Simulation summary

MgZr2Ag (P4mm); r2SCAN; G-modulus: 37.3 GPa; tensile modulus: 96.6 GPa; transverse contraction ratio: 0.29; theoretical density: 6.15 g cm⁻³; bulk modulus under hydrostatic loading: 77.6 GPa; AU: 1.4
(100)-oriented La2Fe2S5 surface (Cmc21), outermost layer La2Fe2S5, subsurface La2Fe2S5, from the bulk band edges; r2SCAN; VBM depth below vacuum: 4.15 eV